First-principles data

When BaSrIrGe (space group R3m) is calculated with r2SCAN+rVV10, the mean atoms-in-molecules (AIM) charge on Ba is 0.96 e, the mean atoms-in-molecules (AIM) charge on Sr is 0.85 e, the mean atoms-in-molecules (AIM) charge on Ir is -1.51 e and the mean atoms-in-molecules (AIM) charge on Ge is -0.31 e.

When the nitrogen-strontium pair (N(O)–Sr(La)) in hexagonal La2O3 (space group P-3m1) is calculated with hybrid DFT (HSE06) (remark: the host may rearrange around N_O–Sr_La(+1)), the M_tot (q = +1) is 1 μB.

We ran DFT (r2SCAN) on the (001) surface of Y5Pd4Si6 (space group Immm) (ending in Y over 2 Pd) and found that its WF is 3.16 eV.

We ran DFT (r2SCAN) on AcInSe2 (space group P2_1/m) (on the lattice of AcInTe2) and found that its minimum optical phonon frequency ω_min at the Γ point (imaginary modes negative) is 25.88 cm-1, its ⟨ε∞⟩ is 8.234 and its direction-averaged n(0) is 2.869.

We ran DFT (r2SCAN) on SrSn(PO4)2 (space group P-3) and found that its VB1–VB2 splitting is 0.00 eV.

When Y4O4S3 (space group Amm2) is calculated with DFT (r2SCAN) (remark: signs depend on the cell's orientation), the electro-optic tensor element r13 is 2.79 pm/V, the electro-optic tensor element r51 is 1.14 pm/V, the electro-optic tensor element r33 is 0.92 pm/V, the electro-optic tensor element r42 is 0.16 pm/V and the electro-optic tensor element r23 is -0.10 pm/V.

We ran DFT (r2SCAN) on KAlH4 (space group I41/a) and found that its energy above the hull (EAH) is 0.0 meV atom⁻¹, its atomization energy per atom is 2.57 eV/atom and its crystallographic density Dx is 1.29 g/cm³. In experiments on KAlH4 (Pnma), the density is 1.24 g/cm³.

When Sm3ReO8 (space group P2_1/c) is calculated with DFT (r2SCAN), the average volume of samarium atoms by Bader partitioning is 14.8 Å3, the average volume of rhenium atoms by Bader partitioning is 8.5 Å3 and the average volume of oxygen atoms by Bader partitioning is 12.6 Å3.

When Cs2CaSiO4 (space group I-4) is calculated with hybrid DFT (HSE06), the computed smallest direct gap is 5.32 eV.

When Ba5La3S8 (space group R-3m) is calculated with DFT (r2SCAN), the crystallographic density Dx is 4.76 g/cm³, the ΔE vs. competing phases is 37 meV atom⁻¹, the atomization energy per atom is 5.24 eV/atom and the electronic density of states at the Fermi level N(EF) is 0.37 per eV per atom.

We ran rVV10 on SiCl4 (space group C2/c) (at 3 GPa) and found that its volume is 22.8 A^3/atom.

We ran vdW-DF2 on Mg2SiO4 (space group P-3m1) (+1.2% uniaxial strain along [11-20]) and found that its elastic strain energy is 0.512 meV atom⁻¹ and its applied uniaxial stress (σ > 0 for tension) is 1.384 GPa.